Simulation summary

With r2SCAN+rVV10, we obtain for La1 Se4 Tl5 [C2/m] a nearest neighbours (Tl–Se) of 2.94 Å and a nearest neighbours (La–Se) of 2.99 Å.
Calculations on Ca3 Ni8 Y1 [R3m] with DFT-r2SCAN yield a volume of 15.0 Å³/atom.
With DFT-HSE06, we obtain for Fe at an interstitial site in amorphous Ti–O (33.3 at.% Ti and 66.7 at.% O) (site-averaged) (remark: this method failed its lab check; a learned potential made the glass; the carrier often lies away from the defect) a transition level above valence band (+2/+1) of 3.46 eV, a transition level below conduction band (+2/+1) of 0.78 eV, a transition level above valence band (+1/0) of 3.64 eV and a transition level below conduction band (+1/0) of 0.60 eV.
Calculations on Al2 Ga3 Y1 [C2/c] with DFT-r2SCAN yield an energy of formation of -0.30 eV/atom.
Calculations on Pa3PuN7 [Cmcm] with DFT-r2SCAN yield an energy of formation of -1.70 eV/atom.
With r2SCAN+rVV10 shifted to the HSE06 gap, we obtain for Pa1 Sb1 Se4 [C2/m] a refractive index at 589 nm (nearly perpendicular to the bc plane) of 2.94, a refractive index at 589 nm (along b) of 3.84 and a refractive index at 589 nm (at 5° from c) of 4.01.
With DFT-r2SCAN, we obtain for Co1 La1 Ni2 [R3̄m] a shear modulus of 26.5 GPa, a Young's modulus of 72.9 GPa, a Poisson ratio of 0.38, a density of 7.43 g/cm³, a hydrostatic bulk modulus of 97.2 GPa and a universal anisotropy index of 6.3.
Calculations on troilite (FeS) with DFT-r2SCAN yield a mean electron mass of 6.90 m_e.